{"formula": "Hf5Au3", "sg": "P4/mmm", "xc": "r2SCAN", "magnetic moment per formula unit [μB]": 0.00}
{"formula": "Cu6CoO8Cl", "sg": "Fm-3m", "xc": "r2SCAN+U", "magnetic moment [μB per formula unit]": 0.00}